Formula  Symmetry  Functional  Remark  Highest phonon wavenumber at q = 0 (without LO–TO splitting) [cm^-1]
Sr2LiSi  Amm2, #38  GGA-PBEsol  without LO-TO splitting  416
ZrPdNiSi2  I-4m2  r²SCAN  without LO-TO splitting  515